First-principles data

Task: estimate the DFT-PBE result for Li2FeO3 [Cmc21].
Answer: net moment per formula unit 0.00 μB

Task: estimate the DFT-r2SCAN result for La4NiSn3 [Pmm2].
Answer: total magnetic moment per formula unit 0.02 μB

Q: What does r²SCAN+U give for FeMnF₅ [Pmma, #51]?
A: The total magnetic moment is 0.00 μB/formula unit.

Q: What does r²SCAN+rVV10 give for Pt₂SrGe₂ [P4/nmm, #129]?
A: The M_tot per f.u. is 0.00 μ_B.

Task: estimate the DFT-r2SCAN result for ZnRuTm [Imma, #74] (remark: 4f moments left out).
Answer: net moment per formula unit 0.5 μB

Task: estimate the r²SCAN+U result for ZnFeVO4 [Imma].
Answer: magnetic moment per formula unit 3.00 μB

Task: estimate the DFT-r2SCAN result for KNa3Rh2O6 [C2/m].
Answer: total spin moment 0.00 μB/formula unit

Q: What does r²SCAN+U give for MnSrO₂Br [Cmcm, #63]?
A: The M_tot per f.u. is 0.00 μ_B.

Task: estimate the DFT-r2SCAN result for TaInO₃ [C2/m, #12].
Answer: net magnetic moment 0.00 μB/formula unit

Q: What does DFT-PBEsol give for FePd3Cu3Al [P-4m2] (remark: another spin order may be lower)?
A: The magnetic moment is 3.57 μB/formula unit.

Task: estimate the r²SCAN+rVV10 result for MoLiAsO₆ [P4₂nm, #102].
Answer: total magnetic moment 0.00 μB per formula unit

Q: What does r²SCAN+rVV10 give for MgLiCl₃ [Imm2, #44]?
A: The magnetic moment is 0.00 μB/formula unit.

Q: What does r²SCAN+D4 give for 1T-PtS₂?
A: The total magnetic moment is 0.00 μB/formula unit.

Q: What does DFT-r2SCAN give for Heusler Co2MnSb [Fm-3m]?
A: The net moment per formula unit is 6.0 μB.

Task: estimate the r²SCAN+rVV10 result for Pd₅ScCsTe₂ [P4/mmm, #123].
Answer: net moment per formula unit 0.00 μB

Q: What does PBEsol+D3(BJ) give for high-temperature hexagonal CsCuCl3 [P63/mmc]?
A: The net magnetic moment is 0.99 μB/formula unit.

Q: What does DFT-r2SCAN give for Ag₃BaF₆ [Cmmm, #65]?
A: The magnetic moment is 0.00 μB/formula unit.

Task: estimate the r²SCAN+rVV10 result for Al₈Fe₄La [I4/mmm, #139] (remark: other calculations of this phase find no net moment).
Answer: magnetic moment 7.46 μB/formula unit

Task: estimate the r²SCANh result for Ti₈AlMg₃₀CuN₃₂ [P1, #1].
Answer: magnetic moment 0.00 μB/formula unit

Task: estimate the DFT-r2SCAN result for Pr₂O₃ [R3̄c, #167] (remark: 4f moments left out).
Answer: total spin moment per formula unit 0.00 μB

Q: What does r²SCAN+U give for Ba2Fe2O5 [Ama2]?
A: The magnetic moment is 0.00 μB/formula unit.

Q: What does DFT-r2SCAN give for Ru₂TiHfH₆ [Amm2, #38]?
A: The total spin moment is 0.00 μB/formula unit.

Task: estimate the DFT-r2SCAN result for V₂TlO₅ [P4/n, #85].
Answer: total magnetic moment 0.00 μB per formula unit

Q: What does DFT-PBE give for NiCo₂Nb [P4/mmm, #123] (remark: doubtful)?
A: The magnetic moment is 3.31 μB per formula unit.